First-principles data

Q: What does r2SCAN meta-GGA give for Cu3HfO5 [C2/m]?
A: The magnetization M is 0.00 μ_B/atom.

Task: estimate the r2SCAN + SOC result for holes in the valence band of half-Heusler NdPdBi (remark: The undoped crystal's own electrons and holes change the coefficient by 10 μV/K or more up to 10¹⁹ per cm³ at 300 K, up to 10¹⁹ at 600 K and up to 10²⁰ at 900 K, and the second set's often at heavier doping and lower temperature too. Those values, of which some even have their sign reversed, hang on the gap, and on giving electrons and holes the same relaxation time. In the DFT code and without spin-orbit coupling, HSE06 gives these bands a gap of 0.35 eV).
Answer: peak relaxation-time-normalized power factor at 900 K with S at least 100 μV K⁻¹ in absolute value 18 ×10¹⁰ W/(m K² s)

Task: estimate the r2SCAN+rVV10 result for Cl2 S4 Ta1 Tl5 [Amm2, #38].
Answer: m*_DOS (electrons) 1.2 m0, effective density of states in the conduction band at 300 K 3.5e+19 cm^-3, energy difference between the first and second conduction bands 0.24 eV, hole effective mass 0.59 m0, mdh* 0.56 m0 and effective DOS Nv (T = 300 K) 1.1e+19 cm^-3

Task: estimate the r2SCAN meta-GGA result for BiInO3 [Pna21].
Answer: effective e33 along the optimum direction 2.87 C/m2, piezoelectric coefficient d33 maximized over crystal orientation 38.2 pC/N, largest shear component of the piezoelectric strain tensor 40.5 pC/N, absolute hydrostatic piezoelectric constant dh 22.7 pC/N, maximum longitudinal piezoelectric voltage coefficient g33* 145 mV m/N and highest thickness coupling coefficient k_t² 31.5 %

Q: What does DFT (PBEsol) give for tantalum vanadium carbide (Ta2VC) [P63/mmc, #194]?
A: The lowest ω_opt(Γ) (< 0 if imaginary) is -75.62 cm⁻¹.

Q: What does HSE06 hybrid DFT give for Rb2ThAu6 [P-62m]?
A: The calculated lowest direct bandgap is 1.06 eV and the calculated Eg^SOC is 0.63 eV.

Task: estimate the r2SCAN meta-GGA result for indium gallium nitride (In2GaN3) [P-3m1, #164] (-1.5% uniaxial strain parallel to [0001]).
Answer: strain energy per atom 3.209 meV per atom and σ_uniaxial (tensile > 0) -5.703 GPa

Task: estimate the r2SCAN meta-GGA result for the Pd-Au-Sn compound PdAu2Sn4 [C2/m, #12].
Answer: single-crystal elastic constant C44 30.1 GPa, single-crystal elastic constant C55 37.9 GPa, single-crystal elastic constant C66 33.3 GPa, single-crystal elastic constant C15 -12.9 GPa, single-crystal elastic constant C25 -0.1 GPa and single-crystal elastic constant C35 9.1 GPa

Q: What does HSE06 hybrid DFT give for Au substituting for Mg (site 4 of 5) in Mg12In3Ga [P4/mmm] (1 in 48)?
A: The DOS within ~0.4 eV of EF is 0.331 states/eV per atom.

Task: estimate the r2SCAN+U result for cesium rubidium neptunium chloride (Cs2RbNpCl6) [P21/c, #14].
Answer: magnetization M 0.40 μ_B/atom

Task: estimate the r2SCAN meta-GGA result for Y4BSe2S [I-4m2].
Answer: sulfur 3p band centre (filled states only, Fermi level at zero) -5.14 eV

Task: estimate the r2SCAN meta-GGA result for ordered Hg0.5Zn0.5O [R-3m, #166].
Answer: volumetric mass density 9.20 g/cc, decomposition energy ΔEd (compound minus competing phases) 58 meV per atom and cohesive energy of the solid 2.87 eV atom⁻¹